Formula & Symmetry & System & Theory & Cell volume per atom [Å³/atom] \\
\hline
Sn$_{3}$MgSr$_{2}$ & Cm & - & vdW-DF3-opt1 & 29.3 \\
Cu$_{2}$Mg$_{2}$Cd & I4/mmm & - & r2SCAN & 18.2 \\
Ni$_{2}$CaSb$_{2}$ & P4/nmm & - & PET-OMat-S (machine-learned potential) & 20.1 \\
PdBaO$_{3}$ & C2/m & - & r2SCAN & 14.3 \\
L12 Pd$_{3}$Fe & Pm$\bar{3}$m & under an applied pressure of 2.5 GPa & LDA & 13.5 \\
SnSc$_{2}$O$_{5}$ & P$\bar{1}$ & spin polarization neglected & r2SCAN+rVV10 & 11.9 \\
GaNi$_{2}$O$_{4}$ & Fd$\bar{3}$m & - & r2SCAN+U & 9.9 \\
TiZrPb$_{2}$N$_{4}$ & P4mm & - & PBEsol & 15.1 \\
Pt$_{3}$Rh$_{2}$La & Cmmm & - & r2SCAN & 18.1 \\
SrCu$_{0.5}$Ag$_{0.5}$As & P6$_{3}$/mmc & random alloy & r2SCAN & 23.7 \\
TiGe5 & P21/m & - & r2SCAN & 20.3 \\
SnHfCd$_{2}$O$_{6}$ & R3 & biaxially strained by +3% in the (0001) plane & PBEsol & 12.8 \\